DFT results

At the LDA (VWN) level, CoNiGe2Si2 (space group R3m) shows a density of states within about 0.2 eV of the Fermi level of 0.237 states/eV per atom.

According to r2SCAN+U, NaFe2F6 (space group P4_2nm) has a magnetic moment of 0.11 μB per atom.